Simulation summary

When rhombohedral Cs2LiInCl6 in R-3m, rhombohedral is calculated with PBEsol, the unit cell volume (hexagonal axes) is 1642 Å³ and the number of atoms in the cell is 60.
When C54 titanium disilicide is calculated with r²SCAN+rVV10, the unit cell volume is 333.4 Å³ and the number of formula units Z is 8.
We ran PET-OMAD-S (machine-learned potential) on monoclinic Sn2NbVO8F2 in Cm, monoclinic and found that its unit cell volume (28 atoms) is 448.8 Å³.
We ran r²SCAN+D4 on monoclinic Tl2BiP2S7 in C2/c, monoclinic and found that its unit cell volume is 2487 Å³ and its number of atoms in the cell is 96.
We ran r²SCAN+rVV10 on rhombohedral NaBiS2 (sodium bismuth disulfide) in R-3m, rhombohedral and found that its unit cell volume (hexagonal axes, 12 atoms) is 281.8 Å³.
We ran r2SCAN on antiperovskite Mg3AsN and found that its unit cell volume is 74.30 Å³, its number of formula units Z is 1 and its volume per atom is 14.86 Å³.
We ran PBE+D3 on tetragonal GeSiC2 in P-4m2, tetragonal and found that its unit cell volume is 45.19 Å³ and its number of formula units Z is 1.
When tetragonal Li2Hf2O5 in P4/mmm, tetragonal is calculated with PBE, the unit cell volume (9 atoms) is 122.6 Å³.
We ran PET-OMAD-S (machine-learned potential) on hexagonal NbPd2Al in P6_3/mmc, hexagonal and found that its unit cell volume (Z = 2) is 126.8 Å³.
We ran PBE on monoclinic MgCdZn2O4 in Cm, monoclinic and found that its unit cell volume is 214.0 Å³ and its number of formula units Z is 2.
We ran r2SCAN on SrAuZn2Sn in I4mm and found that its unit cell volume is 226.5 Å³, its number of formula units Z is 2 and its volume per atom is 22.65 Å³.
We ran r2SCAN on tetragonal La2PdPt3As4 in P-4m2, tetragonal and found that its unit cell volume (Z = 1) is 197.8 Å³.
We ran r²SCAN+U on monoclinic CrTi2F9 in Cm, monoclinic and found that its unit cell volume is 355.4 Å³ and its number of formula units Z is 2.
We ran PBEsol on orthorhombic Ta2MoAsP2 in Amm2, orthorhombic and found that its unit cell volume (Z = 2) is 186.6 Å³ and its volume per atom is 15.55 Å³.
When α-cristobalite silicon(IV) oxide in P4_12_12, tetragonal is calculated with PBE, the unit cell volume (12 atoms) is 184.3 Å³.
We ran LAK on orthorhombic InBPAs in Pmm2, orthorhombic and found that its unit cell volume (Z = 1) is 78.89 Å³.